Task: estimate the r2SCAN result for a Zr–C defect pair (ZrIn–CO) in bixbyite indium oxide [Ia-3] (remark: C_O–Zr_In(+7) may not be converged).
Answer: metastable transition level above valence band (+7/+6) 0.25 eV

Q: What does PBE0 give for a C–Al defect pair (CO–AlGa) in beta-gallium oxide [C2/m] (remark: Al_Ga–C_O(+2) has rearranged away from the named sites; the host may rearrange around Al_Ga–C_O(+2))?
A: The metastable transition level above valence band (+3/+2) is 2.69 eV.